{"compound": "Li2Tm3Ge3", "space_group": "Cmcm, No. 63", "method": "DFT (r2SCAN)", "density of electronic states at εF [per eV per atom]": 0.22}
{"compound": "LaPd4Zn", "space_group": "Cmmm", "method": "DFT-PBEsol", "calculated E_gap [eV]": 0.0}
{"compound": "Sb4SeS2", "space_group": "R-3m, No. 166", "method": "Meep, on r2SCAN+rVV10", "wire-grid polarizer extinction ratio at 193 nm [dB]": 9.2, "wire-grid polarizer transmittance at 193 nm [%]": 24}
{"compound": "KHf4N5", "space_group": "R-3m, No. 166", "method": "DFT (r2SCAN)", "atomic volume [Å³ per atom]": 13}
{"compound": "ML PtTe2 on a Pt(111) electrode", "method": "r2SCAN+rVV10", "unrelaxed work of separation W_sep [J/m²]": 1.76, "interlayer distance [Å]": 2.40, "contact work function [eV]": 5.90, "change in E_vac after adding the 2D layer [eV]": -1.16}
{"compound": "YbMnO3", "space_group": "P63cm", "method": "r2SCAN+U", "principal component of the electric field gradient at the manganese site [×10²¹ V/m²]": 1.53, "η of the EFG at Mn": 0.12, "Mn quadrupolar coupling constant CQ (absolute value) [MHz]": 12.2, "maximum manganese nuclear quadrupole resonance (NQR) frequency [MHz]": 3.66}
{"compound": "V5CrGa3N3", "space_group": "P31m, No. 157", "method": "DFT (r2SCAN)", "atomic volume [Å³ per atom]": 12}
{"compound": "CaCd2Zn2S5", "space_group": "R3m, No. 160", "method": "DFT (r2SCAN)", "conduction-band effective mass [m_e]": 0.20}